Formula	Symmetry	Functional	Cell volume [Å³]	Number of atoms in the cell
MnNi6Mg	P-6m2	r2SCAN	92.20	8
Li2TlCl3	#71	vdW-DF-C09	266.5	12